formula; symmetry; method; result
cinnabar cadmium(II) telluride; P3121, no. 152; DFT-LDA; "cell volume 179.0 Å³; number of atoms in the cell 6"
MgZr3Fe8; R3m; r2SCAN meta-GGA; "conventional cell volume (hexagonal axes, Z = 3) 523.8 Å³; volume per atom 14.55 Å³"
scheelite-type SrMoO4; I41/a; DFT (PBE); "conventional cell volume (Z = 4) 363.8 Å³; volume per atom 15.16 Å³"
TaRhCu4; F-43m, no. 216; optB86b-vdW; "unit cell volume 304.9 Å³; number of formula units Z 4; volume per atom 12.70 Å³"